Computed values

Crystal	Symmetry	Functional	Result
TaPt6Sn	P4/mmm	OFR2	unit cell volume 127.0 Å³; number of atoms in the cell 8; volume per atom 15.87 Å³
Ta2VN5	P2_1/c	r2SCAN meta-GGA	conventional cell volume (32 atoms) 390.1 Å³
SrIr2In9	P6/mmm	MACE-MPA-0 (machine-learned potential)	volume of the conventional unit cell 299.4 Å³; number of atoms in the cell 12
CoZr3S6	R-3	r2SCAN meta-GGA	volume of the conventional unit cell (hexagonal axes) 594.3 Å³; number of formula units Z 3
ScHfP2	P4/mmm	HSE06 hybrid DFT	conventional cell volume 72.32 Å³; number of atoms in the cell 4
KH2PO3Te	Cm	r2SCAN meta-GGA	cell volume V (Z = 2) 263.8 Å³
HfNBr	Pmmn	PET-OMat-S+D3(BJ) (machine-learned potential)	cell volume (Z = 2) 125.5 Å³
Pd4Ag3Au	R-3m	r2SCAN meta-GGA	unit cell volume (hexagonal axes) 384.2 Å³; number of formula units Z 3
Hf2Zr8MnSb5	I422	r2SCAN meta-GGA	volume of the conventional unit cell (Z = 2) 694.1 Å³
Al3Y3AgCuIn	P-6	r2SCAN meta-GGA	unit cell volume 189.8 Å³; number of atoms in the cell 9
LaOsSi3	I4mm	LAK	cell volume 184.8 Å³; number of formula units Z 2
Ti5NbC5	C2/m	r2SCAN meta-GGA	cell volume 247.9 Å³; number of atoms in the cell 22; volume per atom 11.27 Å³